First-principles data

When Hf2Ti5In5 (C2/m) is calculated with r2SCAN meta-GGA, the d$_{NN}$(Ti–Ti) is 2.89 Å, the shortest Ti–In bond length is 2.91 Å and the shortest Hf–In bond length is 2.96 Å.
We ran r2SCAN+rVV10 on monoclinic Cs$_{2}$NaAcCl$_{6}$ (No. 14) and found that its shortest Na–Cl bond length is 2.75 Å, its shortest Ac–Cl bond length is 2.86 Å and its shortest Cs–Cl bond length is 3.50 Å.
When trigonal Cs$_{3}$Cd$_{2}$GeCl$_{9}$ (No. 164) is calculated with r2SCAN+rVV10, the shortest Cd–Cl bond length is 2.61 Å, the shortest Ge–Cl bond length is 2.62 Å and the shortest Cs–Cl bond length is 3.69 Å.
When orthorhombic Ca$_{3}$Ni$_{2}$Zn$_{3}$ (No. 62) is calculated with r2SCAN meta-GGA, the shortest Ni–Zn bond length is 2.44 Å, the shortest Ca–Zn bond length is 2.88 Å and the shortest Ca–Ni bond length is 2.93 Å.
We ran r2SCAN meta-GGA on tetragonal Ba$_{2}$PoO$_{4}$ (No. 139) and found that its shortest Po–O bond length is 2.20 Å and its shortest Ba–O bond length is 2.51 Å.
We ran r2SCAN meta-GGA on rhombohedral KVSe$_{2}$ (No. 166) and found that its shortest V–Se bond length is 2.62 Å and its shortest K–Se bond length is 3.23 Å.
We ran r2SCAN meta-GGA on tetragonal V$_{5}$Mo$_{4}$Ni (No. 123) and found that its shortest V–Ni bond length is 2.57 Å and its shortest V–Mo bond length is 2.61 Å.
When monoclinic CaMg$_{3}$Si$_{4}$O$_{12}$ (No. 5) is calculated with r2SCAN meta-GGA, the shortest Si–O bond length is 1.59 Å, the shortest Mg–O bond length is 2.01 Å and the shortest Ca–O bond length is 2.28 Å.
We ran r2SCAN meta-GGA on Ti2Nb4Ge3C3 (C2/c) and found that its shortest Ti–C bond length is 2.14 Å, its shortest Nb–C bond length is 2.18 Å and its shortest Ti–Ge bond length is 2.69 Å.
When monoclinic La$_{3}$YMg (No. 12) is calculated with r2SCAN meta-GGA, the d$_{NN}$(Mg–Mg) is 2.95 Å, the shortest Y–Mg bond length is 3.30 Å, the shortest La–Mg bond length is 3.36 Å and the d$_{NN}$(La–La) is 3.55 Å.
We ran r2SCAN+rVV10 on orthorhombic Rb$_{2}$P$_{3}$ (No. 69) and found that its d$_{NN}$(P–P) is 2.15 Å and its shortest Rb–P bond length is 3.44 Å.
When trigonal Ba2YMn2F11 (P3_2, No. 145) is calculated with r2SCAN+U, the shortest Mn–F bond length is 2.03 Å, the shortest Y–F bond length is 2.16 Å and the shortest Ba–F bond length is 2.60 Å.
When cubic HfTiNiRh (No. 216) is calculated with r2SCAN meta-GGA, the shortest Hf–Ni bond length is 2.72 Å, the shortest Hf–Rh bond length is 2.72 Å and the shortest Ti–Ni bond length is 2.72 Å.
We ran r2SCAN+U on FeTiF6 (P-1) and found that its shortest Ti–F bond length is 1.87 Å and its shortest Fe–F bond length is 2.02 Å.
When monoclinic KVOF$_{4}$ (No. 14) is calculated with r2SCAN meta-GGA, the shortest V–O bond length is 1.57 Å, the shortest V–F bond length is 1.80 Å and the shortest K–F bond length is 2.69 Å.
We ran r2SCAN meta-GGA on cubic MgCu$_{2}$Al (No. 225) and found that its shortest Cu–Al bond length is 2.62 Å and its shortest Mg–Cu bond length is 2.62 Å.